Computed values

HSE06 + spin-orbit coupling predicts that hole transport in Y₂AgF₇ in R3̄m (remark: The holes are so heavy that they may hop rather than move in bands, which the calculation assumes) has a S at carrier concentration 1e+18 cm⁻³ and T = 300 K of 698 uV/K, a S at carrier concentration 1e+19 cm⁻³ and T = 300 K of 499 uV/K, a S at carrier concentration 1e+20 cm⁻³ and T = 300 K of 302 uV/K and a S at carrier concentration 1e+21 cm⁻³ and T = 300 K of 123 uV/K.
r²SCAN+rVV10 shifted to the HSE06 gap predicts that C14H16N2O6Zn in P21/c has a direct optical absorption onset E_onset at 1 μm⁻¹ of 4.91 eV, a calculated onset–gap separation (E_onset − E_gap) of 0.06 eV, a direct optical absorption onset E_onset at 10 μm⁻¹ of 5.30 eV, a direct contribution to the absorption coefficient at 589 nm of 0.00 per μm and an ideal solar cell efficiency for a 0.5 μm thick absorber with direct absorption only of 0.0 %.
PBEsol predicts that Se substituting for As (site 3 of 6) in GaBAs2 in P3m1 (1 in 24) (remark: doubtful: the moment doesn't fit the electron count, so bands are partly filled on this k-mesh) has a total magnetic moment per cell of 0.556 μ_B and a largest atomic spin magnetic moment of 0.055 μ_B.
r2SCAN gives Y₆Si₅ in Ibam a N_4d(EF) of Y in states/(eV·Y atom) of 0.52 and a N_3p(EF) of Si in states/(eV·Si atom) of 0.40.
r²SCAN+rVV10 predicts that In₂GaAs₃ in I4̄m2 (T/K = 300) has an a-axis lattice thermal conductivity of 18 W/(m K), a b-direction phonon thermal conductivity kph of 18 W/(m K) and a lattice thermal conductivity along the c axis of 13 W/(m K).
r²SCAN with HSE06 band edges gives F on O's site in BiMg2O2(PO4) in Pnma (site 8d at 0.0 0.5 0.83) a (-/+) CTL above the VBM of 3.89 eV and a (-/+) CTL below the CBM of 1.19 eV.
r2SCAN predicts that Ta₄VMo₅ in P4/mmm has a worst-axis resistivity scaling figure of merit ρ0 × λ of 8.52 ×10⁻¹⁶ Ω m².
r2SCAN gives Ni₉SbAs₂ in P4/mmm an E_form of -0.1 eV/atom.
r2SCAN gives C40 WAl₂ a bare plasma frequency ωpl of 2.69 eV, an RMS Fermi velocity of 2.40 ×10⁵ m/s, a ρλ of 18.4 ×10⁻¹⁶ Ω m², a ħω_p,min of 2.61 eV, a ħω_p (max) of 2.73 eV and a ρ × λ (best axis) of 16.8 ×10⁻¹⁶ Ω m².
r²SCAN+rVV10 predicts that C15H10Cl3HgN3O in P-1 has a per-atom electron population of the occupied N(2p) states of 3.4, an occupied N 2p band center relative to the valence band maximum of -5.16 eV, a per-atom electron population of the occupied H(1s) states of 0.7, an occupied H 1s band center relative to the valence band maximum of -6.33 eV, a per-atom electron population of the occupied Cl(3p) states of 5.4 and an occupied Cl 3p band center relative to the valence band maximum of -2.80 eV.
HSE06 gives Ti2SnO6 in Pbcn (temperature: 300, grain: 20) a largest eigenvalue of the κl tensor at room temperature (HSE06 + BTE) of 7.55 W/(m K), a mean lattice contribution to the thermal conductivity at room temperature with all elements monoisotopic (Boltzmann equation, HSE06) of 6.60 W/(m K), a four-phonon scattering fraction for heat-carrying phonons at room temperature (BTE, HSE06) of 5.1 %, a phonon mean free path at 50% cumulative lattice thermal conductivity at room temperature (BTE, HSE06) of 48.7 nm, a BTE-calculated a-axis lattice thermal conductivity κL at room temperature at the HSE06 level of 6.26 W/(m K) and a lattice thermal conductivity along the b axis at room temperature from the Boltzmann transport equation with HSE06 of 5.73 W/(m K).
HSE06 + spin-orbit coupling gives ZrSe₂ in R3̄m a Seebeck coefficient S of the undoped material at 600 K of -14 uV/K and a Seebeck coefficient S of the undoped material at 900 K of -44 uV/K.
r²SCAN with HSE06 band edges gives Al on the Ti site (AlTi) in TiSi₂O₆ in C2/c an E_ZPL (electron capture, initial charge 0) of 3.80 eV, a relaxation energy for electron capture in charge state 0 of 1.32 eV, a mean energy of the phonons coupled to electron capture by a center of charge 0 of 84 meV, a Huang–Rhys factor S (lower bound, electron capture, q = 0) of 15.8, a classical electron capture barrier for charge state 0 of 1.16 eV and a peak emission energy Eem for electron capture at charge 0 (if radiative) of 2.47 eV.
r2SCAN gives CrFe4Ir in F-43m a 11 component of the elastic stiffness tensor in Voigt notation of 271 GPa, a 12 component of the elastic stiffness tensor in Voigt notation of 130 GPa and a 44 component of the elastic stiffness tensor in Voigt notation of 123 GPa.
r²SCAN and r²SCAN+rVV10 predicts that Sb3AsSe6 in P21/m has a static k value of 51.
r2SCAN gives BaRh₅As₂ in Immm a NN Rh–As separation of 2.35 Å and a NN Ba–As separation of 3.30 Å.